First-principles data

Q: What does DFT (PBEsol) give for CuS [P42/mmc]?
A: The unit cell volume is 69.88 Å³ and the number of formula units Z is 2.

Q: What does optPBE-vdW give for BaAuAgSn2 [F222]?
A: The volume of the unit cell is 557.0 Å³ and the number of atoms in the cell is 20.

Task: estimate the DFT (r2SCAN) result for EuTiCr3As5 [R3m].
Answer: conventional cell volume (hexagonal axes, Z = 3) 562.5 Å³

Task: estimate the vdW-DF result for RuCoSi2 [P4/mmm].
Answer: unit cell volume (4 atoms) 49.29 Å³

Task: estimate the r²SCAN-L result for Ru [Fm-3m].
Answer: cell volume 55.30 Å³ and number of atoms in the cell 4

Task: estimate the MACE-MPA-0 (machine-learned potential) result for NbCo2 [I41/amd].
Answer: unit cell volume 153.1 Å³, number of formula units Z 4 and volume per atom 12.76 Å³

Q: What does DFT (r2SCAN) give for delta-AlO(OH) [Pmn21]?
A: The unit cell volume (8 atoms) is 56.24 Å³ and the volume per atom is 7.030 Å³.

Q: What does SCAN+rVV10 give for TaNb2B6 [R-3m]?
A: The volume of the conventional unit cell (hexagonal axes, Z = 3) is 246.1 Å³.

Task: estimate the DFT (r2SCAN) result for Ti2NbB4 [Immm].
Answer: unit cell volume (14 atoms) 139.0 Å³

Task: estimate the revPBE result for GaSb-I.
Answer: conventional cell volume (Z = 4) 245.6 Å³

Q: What does TM give for MgAgCu2 [P4/mmm]?
A: The volume of the unit cell is 56.60 Å³ and the number of formula units Z is 1.

Q: What does DFT (PBEsol) give for UMn2 [Imma]?
A: The unit cell volume is 163.7 Å³ and the number of formula units Z is 4.

Task: estimate the DFT (PBE) result for MgGeO2 [C2/m].
Answer: unit cell volume (16 atoms) 202.7 Å³

Q: What does DFT (PBEsol) give for RuCuTi2 [P4/mmm]?
A: The unit cell volume is 56.17 Å³ and the number of formula units Z is 1.

Task: estimate the hybrid DFT (HSE06) result for AgZnGaS3 [I-42d].
Answer: cell volume V 1013 Å³, number of atoms in the cell 48 and volume per atom 21.11 Å³

Q: What does DFT (r2SCAN) give for Sr3MoO6 [R-3]?
A: The volume of the unit cell (hexagonal axes, 60 atoms) is 955.8 Å³.

Task: estimate the DFT-LDA result for ordered K0.5Na0.5ZrO3 [Cm].
Answer: volume of the conventional unit cell (20 atoms) 269.2 Å³ and volume per atom 13.46 Å³

Q: What does PET-OMat-S (machine-learned potential) give for AgHg [Pm-3m]?
A: The cell volume V is 40.95 Å³ and the number of atoms in the cell is 2.

Task: estimate the PET-OMat-S+D3(BJ) (machine-learned potential) result for Li2TaSbO6 [R3].
Answer: cell volume V (hexagonal axes, 30 atoms) 314.2 Å³

Task: estimate the DFT (PBEsol) result for LuInGa2O6 [P-3m1].
Answer: volume of the conventional unit cell 116.4 Å³, number of formula units Z 1 and volume per atom 11.64 Å³

Task: estimate the PET-OMat-S (machine-learned potential) result for cubic CsPbCl3 [Pm-3m].
Answer: cell volume 188.6 Å³, number of formula units Z 1 and volume per atom 37.71 Å³

Task: estimate the MS-PBEl result for Ti2RhPtAl2 [P-6m2].
Answer: volume of the conventional unit cell (6 atoms) 89.92 Å³

Q: What does r²SCAN+rVV10 give for CsAl6O2N5 [I-42m]?
A: The volume of the conventional unit cell is 723.0 Å³ and the number of atoms in the cell is 56.

Task: estimate the SevenNet-l3i5 (machine-learned potential) result for V3In [Cmmm].
Answer: cell volume V 124.4 Å³ and number of formula units Z 2

Q: What does DFT (r2SCAN) give for Ti2NbC [C2/m]?
A: The volume of the conventional unit cell is 114.3 Å³ and the number of formula units Z is 2.

Task: estimate the rSCAN result for Zn4S2SeTe [I-4].
Answer: unit cell volume 357.6 Å³ and number of formula units Z 2

Task: estimate the DFT (r2SCAN) result for ScZrN [R-3m].
Answer: cell volume V (hexagonal axes) 843.5 Å³ and number of formula units Z 18

Q: What does DFT (PBEsol) give for ZrV2CuN [P4/mmm]?
A: The unit cell volume (Z = 1) is 65.75 Å³.

Task: estimate the rMS-RPBEl result for FrAgS [Cmcm].
Answer: cell volume 510.7 Å³ and number of formula units Z 4

Q: What does DFT (r2SCAN) give for KZnVO4 [Cc]?
A: The unit cell volume (Z = 4) is 451.6 Å³.

Q: What does DFT (r2SCAN) give for ScCrTeO6 [P-31c]?
A: The unit-cell volume (Z = 2) is 200.9 Å³.

Q: What does DFT (PBEsol) give for Cs2PuO2F4 [C2/m]?
A: The volume of the conventional unit cell is 355.9 Å³ and the number of formula units Z is 2.